Measurements on TiFe (Pm-3m) find a density of 6.5 g/cm³ (298 K, as-cast). CsCl-type TiFe was studied in r²SCAN, where its density equals 6.79 g/cm³, its energy above competing phases equals -49 meV/atom, its cohesive energy equals 4.90 eV/atom and its states at Fermi level equals 0.19 per eV per atom. Within r2SCAN+U, CrO(AsO4) (Cc) is found to have a density of 3.45 g/cm³. Within r2SCAN+rVV10, Mn(OH)Cl (P6₃mc) is found to have a density of 3.37 g/cm³, an energy above competing phases of 8 meV/atom and a cohesive energy of 4.05 eV/atom. Within r²SCAN, Zr₃Rh₅ (Cmcm) is found to have a density of 9.95 g/cm³, an energy above competing phases of -31 meV/atom, a cohesive energy of 6.40 eV/atom and a states at Fermi level of 0.36 per eV per atom. Within r²SCAN, D023 MgAg₃ is found to have a density of 8.29 g/cm³, an energy above competing phases of -8 meV/atom, a cohesive energy of 2.71 eV/atom and a states at Fermi level of 0.24 per eV per atom. Mo3Tc2 (R-3m) was studied in r2SCAN+rVV10, where its density equals 10.70 g/cm³, its cohesive energy equals 6.20 eV/atom and its states at Fermi level equals 0.931 per eV per atom. NaLi3I4 (Pm-3m) was studied in GGA-PBEsol, where its density equals 4.127 g/cm³, its mean distance to the nearest neighbour equals 3.027 Å, its lattice constant a equals 6.054 Å, its mean distance from Na to its 6 nearest neighbours equals 3.027 Å and its mean distance from Li to its 6 nearest neighbours equals 3.027 Å. Within r2SCAN+U, ferrous phosphite (P2₁) is found to have a density of 2.81 g/cm³ and an energy above competing phases of 50 meV/atom. Within r2SCAN+D4, TaTeSe (P3m1) is found to have a density of 8.59 g/cm³, an energy above competing phases of 49 meV/atom and a states at Fermi level of 0.65 per eV per atom. Within r²SCAN, LiCoPdF₆ (P4₂nm) is found to have a density of 4.56 g/cm³ and a cohesive energy of 3.90 eV/atom. Within r2SCAN+U, NbV4O5 (I4/m) is found to have a density of 5.61 g/cm³. As measured, SrCdSiS4 (orthorhombic) has a density of 3.559 g/cm³ (single crystal, calculated from X-ray cell). Within r2SCAN+rVV10, SrCdSiS4 (Ama2) is found to have a density of 3.57 g/cm³, an energy above competing phases of -17 meV/atom and a cohesive energy of 4.25 eV/atom. sodium iron arsenide (P4/nmm) was studied in r²SCAN, where its density equals 4.51 g/cm³ and its cohesive energy equals 3.28 eV/atom. Within GGA-PBE, Li₉Si₂B₂ (P3̄m1) is found to have a density of 1.34 g/cm³, an energy above competing phases of 82 meV/atom, a cohesive energy of 2.92 eV/atom and a states at Fermi level of 0.14 per eV per atom. Within r2SCAN+U, K₂CrHCl₄ (P4/mmm) is found to have a density of 2.30 g/cm³. KLiS (P213) was studied in r²SCAN, where its density equals 1.82 g/cm³, its energy above competing phases equals 68 meV/atom and its cohesive energy equals 3.15 eV/atom. HfPd₂CdSb₂ (I4̄2d) was studied in r²SCAN, where its density equals 9.56 g/cm³, its cohesive energy equals 4.05 eV/atom and its states at Fermi level equals 0.029 per eV per atom. In the lab, ThV2O7 (β, Pnnm) shows a density of 5.15 g/cm³. ThV₂O₇ (I4/mmm) was studied in r²SCAN, where its density equals 6.07 g/cm³, its energy above competing phases equals 117 meV/atom and its cohesive energy equals 6.44 eV/atom. RaPtI₆ (F4̄3m) was studied in r2SCAN+rVV10, where its density equals 5.89 g/cm³, its energy above competing phases equals 52 meV/atom and its cohesive energy equals 2.89 eV/atom. Within r²SCAN, RhAu₂Zn₂ (I4/mmm) is found to have a density of 13.88 g/cm³, a cohesive energy of 3.36 eV/atom and a states at Fermi level of 0.23 per eV per atom. VFe₂B₂ (Pmmn) was studied in GGA-PBE, where its density equals 6.55 g/cm³, its energy above competing phases equals 67 meV/atom, its cohesive energy equals 6.00 eV/atom and its states at Fermi level equals 0.53 per eV per atom. Within r²SCAN, CsCu₂VSe₄ (Pma2) is found to have a density of 4.32 g/cm³, an energy above competing phases of 23 meV/atom and a cohesive energy of 3.75 eV/atom. TiMnRh₂ (P4/mmm) was studied in r²SCAN, where its density equals 8.94 g/cm³, its energy above competing phases equals 20 meV/atom, its cohesive energy equals 5.43 eV/atom and its states at Fermi level equals 0.24 per eV per atom. GaClF₂ (C2/m) was studied in r2SCAN+rVV10, where its density equals 3.72 g/cm³, its energy above competing phases equals 50 meV/atom and its cohesive energy equals 3.86 eV/atom. Within r²SCAN, cubic Laves phase YCo2 (Fd-3m) is found to have a density of 7.43 g/cm³, a cohesive energy of 4.61 eV/atom and a states at Fermi level of 1.028 per eV per atom. Experiment gives BiIrSe (pyrite type, P213) a density of 12.82 g/cm³ (298 K, ordered, X-ray density). BiIrSe (Pmn2₁) was studied in r²SCAN, where its density equals 11.98 g/cm³, its energy above competing phases equals 29 meV/atom, its cohesive energy equals 4.27 eV/atom and its states at Fermi level equals 0.066 per eV per atom. SrRhAs (P2₁3) was studied in r²SCAN, where its density equals 6.33 g/cm³, its energy above competing phases equals -48 meV/atom, its cohesive energy equals 4.37 eV/atom and its states at Fermi level equals 0.23 per eV per atom. Ti3Fe3SiAs2 (P-62m) was studied in r²SCAN, where its density equals 6.61 g/cm³, its energy above competing phases equals -11 meV/atom, its cohesive energy equals 4.99 eV/atom and its states at Fermi level equals 0.32 per eV per atom. In the lab, GdS (Fm-3m) shows a density of 7.26 g/cm³ (cubic) and a cohesive energy of 266 kcal/mol (mass spectrometry). rock-salt gadolinium monosulfide was studied in r2SCAN+rVV10, where its density equals 7.29 g/cm³, its energy above competing phases equals -270 meV/atom, its cohesive energy equals 6.00 eV/atom and its states at Fermi level equals 0.44 per eV per atom. As measured, CuAlSe2 (chalcopyrite, I-42d) has a density of 4.7 g/cm³. CuAlSe2 (P-42c) was studied in r²SCAN, where its density equals 4.78 g/cm³, its energy above competing phases equals 6 meV/atom and its cohesive energy equals 3.88 eV/atom. Within r2SCAN+rVV10, SrSb₂ (P2₁/m) is found to have a density of 5.76 g/cm³, an energy above competing phases of -9 meV/atom, a cohesive energy of 3.33 eV/atom and a states at Fermi level of 0.03 per eV per atom. Within r2SCAN+U, LiNiAsO₄ (Cmcm) is found to have a density of 4.69 g/cm³.